DFT results

FeGaSi [F-43m], on the lattice of FeGaGe by HSE06 (remark: doubtful: the cells may be in different spin or electronic states, so their differences needn't come from the stated change) -> lowest ω_opt(Γ) (< 0 if imaginary) 215.3 1/cm
Mn1 O8 Sr4 Ti1 [Cmmm] by r²SCAN + SOC -> magnetic anisotropy energy density 0.011 MJ/m³, magnetic anisotropy ΔE 0.012 meV per magnetic atom
Hf2 Pt1 Rh1 [Cmcm] by Meep, on r²SCAN -> dense L/S contrast of the mask 92.9 %, mask-induced best-focus difference between two pitches 7.3 nm
Ta1 W2 [Cmmm] by PBEsol -> volume 16.2 Å³ per atom
Ga3 Ir2 La2 [C2/m] by r2SCAN -> small-sphere absorption in water over the 400–700 nm range 15 μm²/μm³, small-sphere absorption in water over the 700–1350 nm range 6.1 μm²/μm³
Nb3AlC [Cmcm], (010) surface, ending in Al over 2 Nb by r2SCAN -> work function 4.38 eV
N5 Sc4 Zr1 [Immm], (010) surface plane, thickness t = 4.5 Å by HSE12s (remark: doubtful: it includes the strain energy of another functional's geometry) -> surface energy σ 1.50 J m⁻²
Cs2 I6 Li1 V1 [C2/m] by r²SCAN+U+rVV10 -> magnitude of the V spin magnetic moment with spin-orbit coupling 2.01 μ_B
dinickel silicide (101)/silver oxide (110) by r²SCAN+rVV10 with HSE06 band edges (remark: this method failed a lab check: a barrier's change between two metals on one substrate) -> n-SBH 0.211 eV, p-SBH 0.820 eV
Bi3 In1 Pd1 [C2/m] by r²SCAN+rVV10 -> DOS at the Fermi level (SOC included) 0.44 per eV per atom
Eu1 Pd1 Pt1 [Imma] by r2SCAN -> small-sphere absorption in water over the 400–700 nm range 17 μm²/μm³, small-sphere absorption in water over the 700–1350 nm range 4.9 μm²/μm³
melt-quenched amorphous Si32.1Sr7.5O37.4N22.9 by r²SCAN with HSE06's shift (remark: a learned potential made the glass) -> calculated Tauc-plot optical bandgap 5.381 eV, index of refraction at 633 nm 1.725
Co3 H2 Y1 [R-3m] by r2SCAN -> plasma frequency ω_p 2.46 eV, r.m.s. Fermi speed 3.10 ×10⁵ m/s, product of resistivity and mean free path 28.9 ×10⁻¹⁶ Ω m², plasma frequency along the direction where it is lowest 1.08 eV, largest principal plasma frequency 2.91 eV, resistivity–mean free path product along the best axis 20.8 ×10⁻¹⁶ Ω m²
Be1 Ge12 Rh8 Y2 [P-42m], non-spin-polarized by r2SCAN -> volume 17.5 Å³ per atom
DyAgPb [P63mc], (10-10) surface, ending in AgPb over 2 Dy by r2SCAN -> average surface stress (f_xx + f_yy)/2 (positive in tension) 1.4 N/m
As1 Ba1 Pd3 [P4/nmm] by r2SCAN -> avg. Bader charge (Ba) 1.32 e, avg. Bader charge (Pd) -0.33 e, avg. Bader charge (As) -0.32 e